Fm-3m ScS(100) on Cmcm InVO4(001)
functional: r²SCAN+rVV10 with HSE06 band edges
remark: this method failed a lab check: a barrier's change between two metals on one substrate
n-type SBH: 0.451 eV
p-type SBH: 4.20 eV

hexagonal CaAgP(0001) with a cubic Ca(111) overlayer
functional: r²SCAN+rVV10 with HSE06 band edges
remark: this method failed a lab check: a barrier's change between two metals on one substrate
n-type SBH: -0.20 eV
p-type SBH: 0.34 eV

I4/mcm Ta2Ni(110) on P41212 TeO2(101)
functional: r²SCAN+rVV10 with HSE06 band edges
remark: this method failed a lab check: a barrier's change between two metals on one substrate
n-type SBH: 0.80 eV
p-type SBH: 3.32 eV

MgIr₂/GaP(110) metal-semiconductor junction
functional: r²SCAN with HSE06 band edges
remark: this method failed its lab check
n-type SBH: 1.18 eV
p-type SBH: 1.05 eV

Ti₃AlC₂/4H-SiC(0001̄) metal-semiconductor junction
functional: r²SCAN with HSE06 band edges
remark: this method failed its lab check
n-type SBH: 0.55 eV
p-type SBH: 2.59 eV

Fm-3m Ni(100) on Pca21 ZrO2(110), fit 2
functional: r²SCAN+rVV10 with HSE06 band edges
remark: this method failed a lab check: a barrier's change between two metals on one substrate
n-type SBH: 2.33 eV
p-type SBH: 3.17 eV
experimental value: Ni on ZrO2 (cubic): Schottky barrier for electrons 2.04 eV (single crystal, (001) face, yttria-stabilised, about 0.5 monolayer Al at interface, from gap 5.80 eV minus hole barrier, XPS), Schottky barrier for holes 3.76 eV (single crystal, (001) face, yttria-stabilised, about 0.5 monolayer Al at interface, XPS)

cobalt impurity on the Ti site at the C49 TiSi₂(010)/Si(001) interface, 1.69×10¹⁴ atoms/cm²
functional: r2SCAN
remark: another sort of site lies lower; a lone dopant may differ; an idealized interface; this method failed its lab check
n-type SBH: 0.44 eV
p-type Schottky barrier height: 0.34 eV

Im-3m Ta(100) on Pmn21 Cu3PSe4(110)
functional: r²SCAN+rVV10 with HSE06 band edges
remark: this method failed a lab check: a barrier's change between two metals on one substrate
n-type SBH: 0.58 eV
p-type SBH: 0.49 eV

PdBi₂/monolayer PtSe₂ junction
functional: r²SCAN+rVV10 with HSE06 band edges
remark: this method failed a lab check: a barrier's change between two contacts, against spectra
n-type SBH: 0.569 eV
p-type SBH: 1.172 eV

orthorhombic YAlO₃(110) with a fcc Ag(111) overlayer, coincidence cell 3
functional: r²SCAN+rVV10 with HSE06 band edges
remark: this method failed a lab check: a barrier's change between two metals on one substrate
n-type SBH: 3.14 eV
p-type SBH: 4.21 eV

pyroxene-type BiGaO₃(001) with a cubic CoSi₂(110) overlayer
functional: r²SCAN+rVV10 with HSE06 band edges
remark: this method failed a lab check: a barrier's change between two metals on one substrate
n-type SBH: 0.81 eV
p-type SBH: 2.13 eV

cubic SrO(100) with a hexagonal Pd₂Si(112̄1) overlayer
functional: r²SCAN+rVV10 with HSE06 band edges
remark: this method failed a lab check: a barrier's change between two metals on one substrate
n-type SBH: 2.37 eV
p-type SBH: 2.40 eV